| crystal | symmetry | functional | remark | result |
|---|---|---|---|---|
| rhombohedral Na₂ScO₆I | R-3 | r2SCAN meta-GGA | - | unit cell volume (hexagonal axes, 30 atoms) 349.5 Å³ |
| rhombohedral Bi₂₆ThTe₁₁Se₈S₃ | R3 | vdW-DF-cx | - | cell volume V (hexagonal axes) 4670 Å³; number of atoms in the cell 147 |
| β-ZrMo₂O₈ | - | r2SCANh | - | cell volume (44 atoms) 571.1 Å³ |
| cubic NiGe | P2₁3 | DFT (PBEsol) | - | volume of the conventional unit cell (8 atoms) 101.2 Å³ |
| rhombohedral Ga₂Te₃ | R-3m | PBE+D3(BJ) | - | volume of the conventional unit cell (hexagonal axes, Z = 3) 387.3 Å³ |
| Ta2NbRe4 | C2/m | HSE12s | - | unit cell volume (Z = 2) 221.3 Å³ |
| trigonal ordered Sn₀.₂Si₀.₈C | P3m1 | DFT (PBEsol) | - | volume of the unit cell (10 atoms) 114.4 Å³ |
| monoclinic LiSb₃O₈ | P2₁/c | HSE06 hybrid DFT | - | unit cell volume 270.5 Å³; number of atoms in the cell 24 |
| orthorhombic BaZn₂Ge₂O₇ | Cmcm | DFT (PBEsol) | - | cell volume 724.3 Å³; number of atoms in the cell 48 |
| cubic K₂NaUI₆ | Fm-3m | DFT (PBEsol) | - | unit-cell volume (Z = 4) 1811 Å³ |
| PdAl | Pmmn | HSE06 hybrid DFT | doubtful: it relaxed to a cell whose proportions differ from the given one's by over 8% | cell volume (Z = 2) 59.43 Å³ |
| monoclinic Sc₃Pd₄Zn₂ | C2/m | PET-OMat-S (machine-learned potential) | - | unit cell volume (Z = 2) 311.3 Å³ |